compound & symmetry & functional & result \\
\hline
triclinic RbCdIrIBr$_{3}$Cl$_{2}$ & P1, no. 1 & DFT-HSE06 & unit cell volume 310.9 Å³; number of formula units Z 1 \\
tetragonal RbCs$_{2}$OCl & P4/mbm, no. 127 & DFT-HSE06 & unit cell volume 356.9 Å³; number of formula units Z 2 \\
wolframite-type zinc tungstate & - & rev-vdW-DF2 & cell volume (Z = 2) 133.4 Å³; volume per atom 11.12 Å³ \\
tetragonal K$_{2}$BiNbO$_{6}$ & P4/mmm, no. 123 & SevenNet-0 (machine-learned potential) & unit cell volume 144.4 Å³; number of atoms in the cell 10; volume per atom 14.44 Å³ \\
hexagonal Ti$_{4}$AlSnC$_{2}$ & P$\bar{6}$m2, no. 187 & PET-OMAD-S (machine-learned potential) & unit cell volume (Z = 1) 112.6 Å³ \\
tetragonal LaAu$_{2}$Ag$_{2}$ & I4/mmm, no. 139 & PET-OMat-S (machine-learned potential) & unit-cell volume (10 atoms) 225.9 Å³; volume per atom 22.59 Å³ \\
NiMo7 & P4/mmm & MACE-MPA-0 (machine-learned potential) & conventional cell volume 121.4 Å³; number of atoms in the cell 8 \\
HfNbCSi & R3m & PET-MAD-S 1.6 (machine-learned potential) & cell volume V (hexagonal axes) 176.3 Å³; number of formula units Z 3; volume per atom 14.69 Å³ \\
tetragonal rubidium ferrite & I$\bar{4}$2d, no. 122 & DFT-PBE & unit cell volume (16 atoms) 276.2 Å³; volume per atom 17.26 Å³ \\
Ru4Ni4Ge3Si5 & Pm & DFT-PBEsol & cell volume V (16 atoms) 208.6 Å³; volume per atom 13.04 Å³ \\
KCuP & P63/mmc & DFT-r2SCAN & unit cell volume 135.4 Å³; number of atoms in the cell 6; volume per atom 22.56 Å³ \\
Hf4CdC3 & P63/mmc & DFT-PBEsol & cell volume V 235.2 Å³; number of formula units Z 2 \\
Li2TeS3 & P21/c & MACE-MPA-0 (machine-learned potential) & unit cell volume 508.2 Å³; number of atoms in the cell 24; volume per atom 21.18 Å³ \\
orthorhombic HfTa$_{2}$C$_{3}$ & Immm, no. 71 & SevenNet-0 (machine-learned potential) & unit-cell volume (12 atoms) 139.2 Å³ \\
cubic CsCu$_{3}$S$_{3}$ & Pm$\bar{3}$n, no. 223 & DFT-r2SCAN & cell volume V 277.2 Å³; number of formula units Z 2 \\
Cd2HgS2Se & P3m1 & Stillinger-Weber (force field) & volume of the unit cell 310.2 Å³; number of formula units Z 2 \\
Li3Rh2Si2 & I-43m & DFT-r2SCAN & unit-cell volume (Z = 4) 393.4 Å³ \\
monoclinic Ca$_{8}$RhAu$_{2}$ & C2/m, no. 12 & DFT-r2SCAN & cell volume 720.7 Å³; number of atoms in the cell 22; volume per atom 32.76 Å³ \\
tetragonal YV$_{4}$Si$_{2}$ & P4$_{2}$/mnm, no. 136 & DFT-PBE & conventional cell volume 223.2 Å³; number of formula units Z 2 \\
tetragonal ZrCo$_{2}$As$_{2}$ & I4/mmm, no. 139 & MACE-MPA-0 (machine-learned potential) & conventional cell volume 149.1 Å³; number of formula units Z 2; volume per atom 14.91 Å³ \\
orthorhombic lithium metaborate & Pca2$_{1}$, no. 29 & DFT-r2SCAN & cell volume (Z = 8) 228.8 Å³ \\
orthorhombic PtSnTe & Pca2$_{1}$, no. 29 & r2SCAN+rVV10 & cell volume V (12 atoms) 276.7 Å³ \\
monoclinic Tl$_{3}$CdBi & P2$_{1}$/m, no. 11 & DFT-HSE06 & cell volume 296.3 Å³; number of formula units Z 2 \\
tetragonal InAlSb$_{2}$ & I$\bar{4}$2d, no. 122 & DFT-HSE06 & cell volume 511.8 Å³; number of formula units Z 4 \\
tetragonal Pd$_{6}$S & P4/mmm, no. 123 & DFT-r2SCAN & unit cell volume 106.4 Å³; number of formula units Z 1; volume per atom 15.20 Å³ \\
Ga2In2AsSb3 & Pm & MACE-MPA-0 (machine-learned potential) & unit cell volume 251.0 Å³; number of formula units Z 1; volume per atom 31.38 Å³ \\
trigonal BaMnP$_{2}$S$_{8}$ & P$\bar{3}$, no. 147 & DFT-PBEsol & unit cell volume (Z = 1) 243.6 Å³; volume per atom 20.30 Å³ \\
trigonal Li$_{3}$AcP$_{2}$ & P$\bar{3}$m1, no. 164 & DFT-PBEsol & cell volume 110.7 Å³; number of atoms in the cell 6 \\
tetragonal EuCu$_{4}$P$_{3}$ & P4/mmm, no. 123 & DFT-PBEsol & unit-cell volume 115.5 Å³; number of atoms in the cell 8; volume per atom 14.44 Å³ \\
hexagonal GeTiO$_{4}$ & P6$_{3}$mc, no. 186 & DFT-r2SCAN & unit cell volume 270.5 Å³; number of formula units Z 2 \\
L12 Co$_{3}$Pt & - & DFT-r2SCAN & unit cell volume (Z = 1) 48.84 Å³ \\
monoclinic Cs$_{5}$BaPd$_{9}$Se$_{12}$ & Cm, no. 8 & DFT-r2SCAN & volume of the unit cell (Z = 2) 1577 Å³ \\